Computed values

compound & case & functional & remark & metastable (+4/+5) level relative to the valence band maximum [eV] \\
\hline
m-ZrO2 & C–Cl defect pair (C_O–Cl_O) & PBE0 & a level of C_O–Cl_O may be missing & 2.83 \\